First-principles data

crystal  space group  method  result
InPtPdTi  F-43m  r2SCAN  Ti 3d partial density of states at the Fermi level per eV per Ti atom 1.67; Pd 4d partial density of states at the Fermi level per eV per Pd atom 0.43; Pt 5d partial density of states at the Fermi level per eV per Pt atom 0.39; In 5s partial density of states at the Fermi level per eV per In atom 0.035; In 5p partial density of states at the Fermi level per eV per In atom 0.39
AlZnMo4C2  P-6m2  r2SCAN  Mo 4d partial density of states at the Fermi level per eV per Mo atom 0.76; Zn 3d partial density of states at the Fermi level per eV per Zn atom 0.013; Al 3p partial density of states at the Fermi level per eV per Al atom 0.097; C 2p partial density of states at the Fermi level per eV per C atom 0.049
Cu7Rh3  C2/m  r2SCAN  Rh 4d partial density of states at the Fermi level per eV per Rh atom 1.80; Cu 3d partial density of states at the Fermi level per eV per Cu atom 0.38
TaNbRhPt  Pmmm  r2SCAN  Ta 5d partial density of states at the Fermi level per eV per Ta atom 0.77; Nb 4d partial density of states at the Fermi level per eV per Nb atom 0.96; Rh 4d partial density of states at the Fermi level per eV per Rh atom 0.36; Pt 5d partial density of states at the Fermi level per eV per Pt atom 0.20